Computed values

With r²SCAN, we obtain for RhCuAl₃ (No. 156) (spin-orbit: if heavy) a minimum over directions of the phonon-limited resistivity ρ at 300 K (r2SCAN, with SOC correction if any) of 12.86 μΩ-cm, a r2SCAN electrical resistivity anisotropy ratio (max/min, including any SOC correction) of 1.28, a Ziman resistivity ρ_e-ph at T = 77 K (r²SCAN plus SOC correction, if any) of 1.57 μΩ-cm, a phonon-limited TCR at 300 K (r2SCAN, including any SOC correction) of 0.396 % per K, a Drude momentum relaxation time of electrons at 300 K in r2SCAN, with any spin-orbit coupling correction included of 24.8 fs and a r2SCAN plasma frequency of 3.62 eV.

With r²SCAN, we obtain for LiAg₃ (No. 139) (spin-orbit: if heavy) a minimum over directions of the phonon-limited resistivity ρ at 300 K (r2SCAN, with SOC correction if any) of 3.55 μΩ-cm, a r2SCAN electrical resistivity anisotropy ratio (max/min, including any SOC correction) of 1.09, a Ziman resistivity ρ_e-ph at T = 77 K (r²SCAN plus SOC correction, if any) of 0.65 μΩ-cm, a phonon-limited TCR at 300 K (r2SCAN, including any SOC correction) of 0.363 % per K, a Drude scattering time τ at 300 K of 21.5 fs and a r2SCAN plasma frequency of 7.78 eV.

With r²SCAN, we obtain for Zr₃TiBe₂B₆ (No. 191) (spin-orbit: if heavy) a minimum over directions of the phonon-limited resistivity ρ at 300 K (r2SCAN, with SOC correction if any) of 12.00 μΩ-cm, a r2SCAN electrical resistivity anisotropy ratio (max/min, including any SOC correction) of 1.39, a Ziman resistivity ρ_e-ph at T = 77 K (r²SCAN plus SOC correction, if any) of 0.71 μΩ-cm, a phonon-limited (1/ρ)(dρ/dT) at T = 300 K of 0.496 % per K, a Drude momentum relaxation time of electrons at 300 K in r2SCAN, with any spin-orbit coupling correction included of 18.2 fs and a plasma energy ħω_p calculated with r2SCAN, including any SOC shift of 4.51 eV.

Calculations on CaY₃Ag₄ (No. 123) with r²SCAN yield a minimum over directions of the phonon-limited resistivity ρ at 300 K (r2SCAN, with SOC correction if any) of 17.52 μΩ-cm.

Calculations on CaLaN₄ (No. 5) with r²SCAN yield a minimum over directions of the phonon-limited resistivity ρ at 300 K (r2SCAN, with SOC correction if any) of 16.66 μΩ-cm.